Within GGA-PBEsol, Ti3NbAl2 [P-3m1] is found to have a lowest optical phonon at the zone centre (negative if imaginary) of 96.13 cm⁻¹. orthorhombic Sr₂GeO₄ [Fddd] was studied in r²SCAN, where its mean on site force constant (Sr) equals 124 N/m, its mean on site force constant (Ge) equals 577 N/m and its mean on site force constant (O) equals 204 N/m. Within WC, rhombohedral ordered MgSe₀.₅Te₀.₅ [R3̄m] is found to have a theoretical smallest direct gap of 1.279 eV. Within r²SCAN, tetragonal intermetallic Mg₄Pd₅Ga [P4/mmm] is found to have an energy of formation of -0.70 eV per atom. tetragonal platinum titanium germanide (Pt₂TiGe) [I4/mmm] was studied in r²SCAN, where its volume equals 15.5 Å³ per atom. Zr2TiGa3 [P4/mmm] was studied in HSE12s, where its theoretical band gap equals 0.00 eV. PrAsTe [Pnma] was studied in r²SCAN+rVV10 shifted to the HSE06 gap, where its refractive index at long wavelengths equals 4.12, its electronic permittivity equals 17.0, its refractive index at 589 nm equals 4.19, its birefringence at long wavelengths equals 0.461, its birefringence at 589 nm equals 0.927 and its onset of direct absorption at 1 per μm equals 0.51 eV. Within r²SCAN, MgZnHfO4 [Imma] is found to have a cohesive energy with spin-orbit coupling of 5.82 eV/atom. Within r²SCAN+U and HSE06, triclinic strontium cobalt tungsten oxide (Sr₂CoWO₆) [P1̄] is found to have an electronic permittivity of 4.37, an ionic permittivity of 17.4, a refractive index of 2.09, a birefringence of 0.009, a reflectance below the gap of 0.124 and an electronic polarisability of 15.8 Å³ per formula unit. monoclinic (NH₄)₂MgF₄ [P2₁/c] was studied in r²SCAN+rVV10, where its quadrupole coupling size (Mg) equals 1.68 MHz and its highest NQR line (Mg) equals 0.488 MHz. rhombohedral plutonium zinc arsenide (PuZn₃As₃) [R3̄] was studied in r²SCAN, where its nearest neighbours (Zn–As) equals 2.50 Å and its nearest neighbours (Pu–As) equals 2.97 Å. Within r²SCAN, tetragonal ordered NbAl₀.₅Ga₀.₅ [I4̄m2] (1:1 superlattice) is found to have an energy of formation of -0.36 eV per atom.